Calculated properties

According to r²SCAN+rVV10, SnGeTe2 in #166 has a unit cell volume (hexagonal axes) of 725.5 Å³ and a number of atoms in the cell of 24.

At the PBE level, half-Heusler ThRhSb shows a unit cell volume (Z = 4) of 303.7 Å³ and a volume per atom of 25.31 Å³.

According to r²SCAN+U, Pb2CoPoO6 in #2 has a unit cell volume of 136.7 Å³ and a number of atoms in the cell of 10.

According to HSE06, TaOI2 in #59 has a volume of the unit cell (Z = 4) of 479.4 Å³ and a volume per atom of 29.96 Å³.

At the GFN1-xTB (tight binding) level, In2GaP2As in #156 shows a unit cell volume (6 atoms) of 151.4 Å³ and a volume per atom of 25.23 Å³.

At the r²SCAN level, ScCoAl3 in #62 shows a cell volume V (Z = 4) of 322.4 Å³.

According to PBEsol, LaSmN2 in #123 has a unit cell volume (Z = 1) of 67.43 Å³ and a volume per atom of 16.86 Å³.

According to PET-MAD-S 1.6 (machine-learned potential), Sn2SeTe in #12 has a volume of the conventional unit cell of 478.7 Å³ and a number of formula units Z of 4.

According to r²SCAN+rVV10, CsLi2TlTiO4 in #2 has a unit cell volume of 288.0 Å³ and a number of formula units Z of 2.

According to r²SCAN, TaVNiB2 in #44 has a unit cell volume of 101.7 Å³ and a number of formula units Z of 2.

At the MACE-MPA-0 (machine-learned potential) level, MoAl in #51 shows a cell volume of 60.42 Å³, a number of formula units Z of 2 and a volume per atom of 15.10 Å³.

According to revTPSS, Cs2HgSe2 in #55 has a conventional cell volume of 421.7 Å³, a number of formula units Z of 2 and a volume per atom of 42.17 Å³.